## Al3In2AsSb4 in No. 160
HSE06 results
cell volume V (hexagonal axes): 906.1 Å³
number of formula units Z: 3

## C10H14F6N2O4V2 in P-1
r2SCAN+rVV10 results
cell volume V (38 atoms): 349.2 Å³
volume per atom: 9.190 Å³

## Ga3La2Ge4 in No. 64
r2SCAN results
cell volume V (36 atoms): 764.3 Å³

## AuInS in P21/c
r2SCAN results
cell volume V (12 atoms): 277.9 Å³
volume per atom: 23.16 Å³

## Co2Hf3Si2Ge in No. 36
PBEsol results
cell volume V: 481.5 Å³
number of formula units Z: 4

## AuSr2Te in No. 63
r2SCAN+rVV10 results
cell volume V: 533.8 Å³
number of atoms in the cell: 16
volume per atom: 33.36 Å³

## VLiPO5 in No. 12
PET-OMat-S+D3(BJ) (machine-learned potential) results
cell volume V: 422.6 Å³
number of atoms in the cell: 32

## Co3Ge in No. 194
r2SCAN results
cell volume V: 90.24 Å³
number of formula units Z: 2
volume per atom: 11.28 Å³

## InZn8LiSe7S3 in No. 10
r2SCAN+rVV10 results
cell volume V (Z = 2): 887.6 Å³

## W4MoAl2 in No. 166
r2SCAN+D3(BJ) results
cell volume V (hexagonal axes): 323.3 Å³
number of atoms in the cell: 21

## Cs2AgInCl6 double perovskite in Fm-3m
PBE0 results
cell volume V: 1190 Å³
number of atoms in the cell: 40
volume per atom: 29.74 Å³

## ZnSeO4·H2O in No. 15
r2SCAN+rVV10 results
cell volume V (36 atoms): 376.6 Å³
volume per atom: 10.46 Å³

## Cd2ZnS3 in Cm
PBEsol results
cell volume V: 273.5 Å³
number of formula units Z: 2

## AgCu2Fr3Sb2 in No. 12
r2SCAN results
cell volume V (Z = 2): 602.5 Å³

## Mg5TeSe4 in No. 119
r2SCAN results
cell volume V: 553.4 Å³
number of formula units Z: 2

## WOSe in No. 11
r2SCAN+rVV10 results
cell volume V (Z = 2): 98.88 Å³

## ordered Cd0.625Zn0.375Se0.75Te0.25 in No. 160
Stillinger-Weber (force field) results
cell volume V (hexagonal axes): 1297 Å³
number of atoms in the cell: 48
volume per atom: 27.03 Å³

## SrCs2Te2 in No. 72
PET-OMAD-S+D3(BJ) (machine-learned potential) results
cell volume V (Z = 4): 965.7 Å³
volume per atom: 48.29 Å³

## In3Al3P4As2 in Cm
PET-OMAD-S (machine-learned potential) results
cell volume V (Z = 2): 568.0 Å³

## BaKI3 in No. 62
r2SCAN+rVV10 results
cell volume V (20 atoms): 871.4 Å³
volume per atom: 43.57 Å³

## Al2O3 in No. 62
HSE06 results
remark: doubtful: a label or description may not fit the structure that was computed
cell volume V (Z = 4): 224.1 Å³

## AlGaSb2 in No. 160
PET-MAD-S 1.6 (machine-learned potential) results
cell volume V (hexagonal axes): 350.9 Å³
number of formula units Z: 3
volume per atom: 29.24 Å³

## YLaAsS in No. 160
r2SCAN+rVV10 results
cell volume V (hexagonal axes, 12 atoms): 299.3 Å³

## AlAgTi2 in No. 123
r2SCAN results
cell volume V (4 atoms): 66.40 Å³
volume per atom: 16.60 Å³